formula  space group  functional  result
La3TlGe  P6_3/mmc  r2SCAN  E_hull (compound itself excluded from the hull) 76 meV/atom; DOS at E_F 0.46 per eV per atom
TiV2O7  C2  r2SCAN  E_hull (compound itself excluded from the hull) 22 meV/atom